r2SCAN predicts that monoclinic La4TiO4Se4 (space group No. 12) (remark: has imaginary modes) has an electronic permittivity of 6.73, a refractive index of 2.60, a birefringence of 0.563, a reflectance below the gap of 0.197, an electronic polarisability of 45.1 Å³ per formula unit and a highest polar longitudinal frequency of 611 cm-1.
r2SCAN gives NiAl3 (space group Pnma) a highest mode slope of 5.4 cm-1/GPa, a highest mode Gruneisen parameter of 1.61, a least Gruneisen parameter of modes from 50 cm-1 of 0.8 and a bulk modulus of 125 GPa.
r2SCAN+rVV10 gives tetragonal Al2TeSe4 (space group No. 87) (temperature: 300) a lattice thermal conductivity along c at 300 K by the Boltzmann equation in r2SCAN of 6.47 W/(m K).
Boltzmann equation in r2SCAN gives tetragonal Cs4PbSnGe2 (space group No. 82) (temperature: 300) a mean width of the phonons, as a share of their frequency, at 300 K by the Boltzmann equation in r2SCAN of 8.26 %.
r2SCAN+rVV10 gives triclinic C10H10N4PtS4 (space group No. 2) an energy above hull of 247 meV/atom, a cohesive energy of 4.75 eV/atom, a density of 2.42 g/cm³ and a formation energy with spin-orbit coupling of 0.017 eV/atom.
r2SCAN+D3(BJ)-ATM predicts that orthorhombic YLuO3 (space group No. 62) has a mean electronic relative permittivity of 4.135 and a long-wavelength refractive index (mean over directions) of 2.034.
r2SCAN gives In4SnBi (space group Pmmn) an interband ε2 (3 eV) of 8.3 and an interband ε2 (5 eV) of 1.9.
r2SCAN gives orthorhombic AgCrTiS4 (space group No. 24) a shear modulus of 26 GPa and a Young's modulus of 70 GPa.
r2SCAN+rVV10 predicts that monoclinic La4AuBr5 (space group No. 12) has a wavelength (dip in reflectance) of 520 nm and a reflectance (dip in reflectance) of 13 %.
PBEsol predicts that tetragonal Mg8Ga (space group No. 139) has a density of states within about 0.4 eV of the Fermi level of 0.398 states/eV per atom.
r2SCAN gives rhombohedral ordered Cd0.2Zn0.8Se (space group No. 160) (calculated at 300 K) a cubic forces at classical thermal displacements percent of harmonic of 22, a four phonon percent of heat carrying phonons scattering of 18 and a tunnelling percent of conductivity of 2.
PBEsol+DMFT at 600 K with a fixed double counting gives orthorhombic VMn2NiP2 (space group No. 26) a magnetic ions' share of the states at the poorer edge of the gap by DMFT, taken as 0 if there is no gap or a wide band sets it of 0.00 %.
HSE06 predicts that tetragonal Sr3Ag2Fe2O5S2 (space group No. 139) has a calculated least direct gap of 2.52 eV.
HSE06 gives RbLaW2O8 (space group C2/m) a net moment of 0.0 μB per atom.
r2SCAN predicts that Pd5Ga2 (space group Pnma) has an elastic constant (C11) of 233 GPa, an elastic constant (C12) of 137 GPa, an elastic constant (C13) of 115 GPa, an elastic constant (C22) of 247 GPa, an elastic constant (C23) of 144 GPa and an elastic constant (C33) of 256 GPa.
r2SCAN predicts that the cubic Fe3Pt (310) surface (space group No. 223) has a work function of 4.3 eV.
HSE06 predicts that TlAg2NiF8 (space group P2/m) has a sizes of the largest moments within atomic spheres (Ni) of 1.74 μB and a sizes of the largest moments within atomic spheres (Ag) of 0.34 μB.
TM predicts that tetragonal MoCuNi2 (space group No. 139) has a volume of 12 Å³ per atom.
r2SCAN predicts that MnCo3Al3 (space group R-3m) has a density of 5.73 g/cm³, an energy above competing phases of 195 meV/atom, a cohesive energy of 4.31 eV/atom and a states at Fermi level of 0.41 per eV per atom.
r2SCAN gives hexagonal Sc2NS (space group No. 194) a mean Bader charge (Sc) of 1.72 e, a mean Bader charge (N) of -2.00 e and a mean Bader charge (S) of -1.44 e.
r2SCAN+rVV10 predicts that monoclinic Ga2S3 (space group No. 8) (calculated at 600 K) has a median speed (heat carriers along the worst direction) of 1.5 km/s and a median lifetime (heat carriers along the worst direction) of 23 ps.
r2SCAN+rVV10 predicts that the GdVO4(100) [I4_1/amd]/InSiTe3(0001) [P-31m] interface has a work of separation of 0.32 J/m², a shortest distance across of 3.16 Å and an interface dipole of 0.14 eV.
BEEF-vdW gives Mo2InGaO6 (space group Pm) a volume of 14 Å³ per atom.
r2SCAN+U gives LiV4O10 (space group P1) an energy of formation of -2.3 eV per atom.
r2SCAN gives monoclinic Sr2Mg3F10 (space group No. 12) an energy of formation of -4.0 eV per atom.
r2SCAN gives Mg4Pd2Sn3 (space group C2/m) a unscreened plasma energy of free electrons of 5.18 eV, a least unscreened plasma energy over polarisations of 4.88 eV, a lowest plasmon of 13.27 eV, a plasmonic quality −ε1/ε2 at 633 nm of 0.38, a sunlight absorbed by an opaque piece of 32 % and a daylight through a 10 nm film of 24 %.
r2SCAN predicts that cubic NiCd (space group No. 227) has a mean Bader charge (Ni) of -0.17 e and a mean Bader charge (Cd) of 0.17 e.
r2SCAN gives NiAlSi (space group R-3m) an interband ε2 (3 eV) of 18 and an interband ε2 (5 eV) of 11.
r2SCAN+rVV10 gives the CuCl(110) [F-43m]/Al4CO4(110) [Cmc2_1] interface a work of separation of 0.638 J/m², a shortest distance across of 1.85 Å and an interface dipole of -0.189 eV.
r2SCAN+rVV10 predicts that rhombohedral K3Tl3GeBr8 (space group No. 166) has a nearest neighbours (Ge–Br) of 2.85 Å, a nearest neighbours (K–Br) of 3.23 Å and a nearest neighbours (Tl–Br) of 3.29 Å.
r2SCAN+rVV10 gives rhombohedral Cs3ThU3Se8 (space group No. 166) a mean Bader basin volume (Cs) of 38.7 Å³, a mean Bader basin volume (Th) of 22.4 Å³, a mean Bader basin volume (U) of 22.8 Å³ and a mean Bader basin volume (Se) of 38.6 Å³.
r2SCAN+U gives monoclinic PbMnPuO5 (space group No. 15) an electron mass (along b) of 5.6 m_e, an electron mass (at 7° from the normal to the bc plane) of 6.4 m_e and an electron mass (at 7° from c) of 7.1 m_e.